DFT results

1. Mn2Ni9Al (P4/mmm): DFT-r2SCAN unit cell volume 133.1 Å³, number of formula units Z 1
2. Ni2AuSn (Fm-3m): DFT-HSE06 conventional cell volume 229.7 Å³, number of formula units Z 4